First-principles data

## cubic perovskite BaMoO$_3$, under uniaxial strain of -1% in the [111] direction
SG4 results
lowest optical phonon at the zone centre (negative if imaginary): 136.2 cm⁻¹

## Tl2CaMgBr6 (space group R-3)
r2SCAN+rVV10 results
volume: 31.1 Å³ per atom

## cubic TiPt$_6$Sn (space group Fm$\bar{3}$m)
anisotropic Eliashberg theory in r2SCAN results
superconducting temperature by anisotropic Eliashberg theory in r2SCAN: 0.0 K

## orthorhombic CaRhZn$_4$ (space group Pmma)
DFT-r2SCAN results
field gradient Vzz (Ca): 1.23 ×10²¹ V/m²
field gradient's asymmetry (Ca): 0.23
quadrupole coupling size (Ca): 1.21 MHz
highest NQR line (Ca): 0.259 MHz
field gradient Vzz (Rh): -5.74 ×10²¹ V/m²
field gradient's asymmetry (Rh): 0.54

## intermetallic SrAcPt2 (space group Amm2)
DFT-r2SCAN results
interband ε2 (3 eV): 14
interband ε2 (5 eV): 6.3

## triclinic CsCuInP$_6$O$_{18}$ (space group P$\bar{1}$)
r2SCAN shifted to the HSE06 gap results
refractive index at 589 nm (nearly perpendicular to the ac plane): 1.51
refractive index at 589 nm (at 36° from c): 1.52
refractive index at 589 nm (at 22° from a): 1.55

## LaMgBi (space group P4/nmm)
r2SCAN+rVV10 results
volume: 30.5 Å³ per atom

## orthorhombic Cs$_2$Pb$_2$I$_2$Cl$_3$Br (space group Amm2), [100]–[001] shear strain: +3.6%
DFT (LDA) results
remark: without LO-TO splitting
highest zone-center phonon frequency: 226 cm⁻¹

## cubic Mg$_8$Sn$_3$Si (space group Pm$\bar{3}$m)
DFT-r2SCAN results
distance to the next valence band: 0.00 eV

## hexagonal Bi(BF$_4$)$_3$ (space group P6$_3$/m), electrons as charge carriers
HSE06+SOC results
remark: The electrons are so heavy that they may hop rather than move in bands, which the calculation assumes
Seebeck coefficient at 600 K (doping 1e+18 per cm³): -785 μV/K
Seebeck coefficient at 600 K (doping 1e+19 per cm³): -586 μV/K
Seebeck coefficient at 600 K (doping 1e+20 per cm³): -387 μV/K
Seebeck coefficient at 600 K (doping 1e+21 per cm³): -181 μV/K

## orthorhombic Co$_3$Ni$_4$Ga$_5$ (space group Pmm2)
DFT-r2SCAN results
remark: the magnetic order is undecided
largest atomic moment: 2.16 μB
magnetisation: 0.43 T
size of the spin polarisation at Fermi level: 25 %
lead of parallel spins over the best other order: 0.0 meV per magnetic atom

## tetragonal Ag$_2$WSe$_4$ (space group I$\bar{4}$2m), atomically thin sheet, N = 2 layers
rVV10 results
cleavage energy: 0.40 J/m²

## monoclinic Y$_4$RhBi (space group P2$_1$/m)
DFT-r2SCAN results
net spin moment (with spin-orbit coupling): 0.33 μB per formula unit

## monoclinic Cu$_2$Al$_2$TeSe$_3$ (space group C2), vacancy on the selenium sublattice, direct coordinates 0.25 0.26 0.75, Wyckoff symbol 4c
r2SCAN with HSE06 band edges results
remark: further charges may be stable
zero phonon line (hole capture at charge -1): 1.43 eV
relaxation energy (hole capture at charge -1): 0.19 eV
mean phonon energy (hole capture at charge -1): 25 meV
lower bound on the Huang Rhys factor (hole capture at charge -1): 7.5
classical barrier to nonradiative capture (hole capture at charge -1): 2.07 eV
emission peak if radiative (hole capture at charge -1): 1.24 eV

## monoclinic La$_6$Ir$_3$Sn (space group P2$_1$/m)
DFT-r2SCAN results
elastic constant (C44): 23.2 GPa
elastic constant (C55): 21.1 GPa
elastic constant (C66): 17.1 GPa
elastic constant (C15): 5.7 GPa
elastic constant (C25): 2.2 GPa
elastic constant (C35): -3.1 GPa

## tetragonal HfTi$_2$Pt$_4$Sb$_4$ (space group I$\bar{4}$2m), holes
HSE06+SOC results
highest power factor over relaxation time (with a coefficient of at least 100 microvolt per K, 300 K): 16 ×10¹⁰ W/(m K² s)